DFT results

monoclinic Al₃InAsSb₃ [Pm, #6]; PET-OMAD-S (machine-learned potential); compression modulus: 50 GPa
cubic ZnIn₂ [Fm3̄m, #225]; WC; near-Fermi-level density of states (DOS, window half-width ≈ 0.2 eV): 0.361 states/eV per atom; mean Fermi velocity ⟨v_F⟩: 13.40 10⁵ m/s; G_Hill: 13.37 GPa; E_Hill: 36.83 GPa; elastic constant C11: 71.09 GPa; elastic constant C12: 39.59 GPa
rhombohedral Zr₂B [R3̄m, #166]; r2SCAN meta-GGA; ΔE_f: -0.50 eV per atom
hexagonal ordered FeSe₀.₅Te₀.₅ [P6̄m2, #187]; DFT (PBE); near-Fermi-level density of states (DOS, window half-width ≈ 0.4 eV): 1.051 states/eV per atom; DOS spin polarization near E_F: -43.94 %; maximum spin magnetic moment on a single atom: 2.231 μ_B
tetragonal Be(N₃)₂ (beryllium azide) [I4̄2d, #122]; r2SCAN meta-GGA; ρ: 0.80 g cm⁻³; E_hull (compound itself excluded from the hull): 482 meV/atom; cohesion energy: 4.47 eV per atom
LaIrSi2P [I4mm]; r²SCAN with the coupling to phonons; γ (r2SCAN): 5.16 mJ/(mol K²)
B20 cobalt monogermanide [P2₁3, #198], In on the Ge site, 1 in 16; AM05 (remark: doubtful: the moment doesn't fit the electron count, so bands are partly filled on this k-mesh); total spin magnetic moment of the cell: 0.529 μ_B; maximum spin magnetic moment on a single atom: 0.047 μ_B
zinc-blende gallium arsenide [F4̄3m, #216], +3% biaxial strain in the (111) plane; DFT (PBEsol); minimum optical phonon frequency ω_min at the Γ point (imaginary modes negative): 247.3 cm⁻¹